First-principles data

At the HSE06 with spin–orbit coupling level, electrons in BaSr5O6 in C2/m shows a S at carrier concentration 1e+18 cm⁻³ and T = 600 K of -606 μV/K, a S at carrier concentration 1e+19 cm⁻³ and T = 600 K of -408 μV/K, a S at carrier concentration 1e+20 cm⁻³ and T = 600 K of -217 μV/K and a S at carrier concentration 1e+21 cm⁻³ and T = 600 K of -67 μV/K.
At the HSE06 with spin–orbit coupling level, free holes in K2Mg5Sn3 in I4/mmm shows a S at carrier concentration 1e+18 cm⁻³ and T = 600 K of -22 μV/K, a S at carrier concentration 1e+19 cm⁻³ and T = 600 K of -21 μV/K and a S at carrier concentration 1e+21 cm⁻³ and T = 600 K of 39 μV/K.
According to r2SCAN with spin–orbit coupling, electron transport in cubic LaAlO3 in Pm-3m has a S at carrier concentration 1e+18 cm⁻³ and T = 600 K of -571 μV/K, a S at carrier concentration 1e+19 cm⁻³ and T = 600 K of -374 μV/K, a S at carrier concentration 1e+20 cm⁻³ and T = 600 K of -187 μV/K and a S at carrier concentration 1e+21 cm⁻³ and T = 600 K of -56 μV/K.
At the HSE06 with spin–orbit coupling level, free holes in Ag2Al2Te3S in C2 shows a S at carrier concentration 1e+18 cm⁻³ and T = 600 K of 579 μV/K, a S at carrier concentration 1e+19 cm⁻³ and T = 600 K of 385 μV/K, a S at carrier concentration 1e+20 cm⁻³ and T = 600 K of 220 μV/K and a S at carrier concentration 1e+21 cm⁻³ and T = 600 K of 116 μV/K.
According to HSE06 with spin–orbit coupling, electrons in LaCuTeS in P21/c has a S at carrier concentration 1e+18 cm⁻³ and T = 600 K of -512 μV/K, a S at carrier concentration 1e+19 cm⁻³ and T = 600 K of -316 μV/K, a S at carrier concentration 1e+20 cm⁻³ and T = 600 K of -141 μV/K and a S at carrier concentration 1e+21 cm⁻³ and T = 600 K of -36 μV/K.
According to HSE, free holes in TbCu4In in F-43m has a S at carrier concentration 1e+18 cm⁻³ and T = 600 K of 20 μV/K, a S at carrier concentration 1e+19 cm⁻³ and T = 600 K of 27 μV/K, a S at carrier concentration 1e+20 cm⁻³ and T = 600 K of 92 μV/K and a S at carrier concentration 1e+21 cm⁻³ and T = 600 K of 139 μV/K.
At the HSE level, electron transport in TbPO4 in I41/amd shows a S at carrier concentration 1e+18 cm⁻³ and T = 600 K of -759 μV/K, a S at carrier concentration 1e+19 cm⁻³ and T = 600 K of -561 μV/K, a S at carrier concentration 1e+20 cm⁻³ and T = 600 K of -364 μV/K and a S at carrier concentration 1e+21 cm⁻³ and T = 600 K of -177 μV/K.
At the HSE06 with spin–orbit coupling level, holes in Ba2Sr2Bi2S in I4/mmm shows a S at carrier concentration 1e+18 cm⁻³ and T = 600 K of 515 μV/K, a S at carrier concentration 1e+19 cm⁻³ and T = 600 K of 328 μV/K, a S at carrier concentration 1e+20 cm⁻³ and T = 600 K of 145 μV/K and a S at carrier concentration 1e+21 cm⁻³ and T = 600 K of 32 μV/K.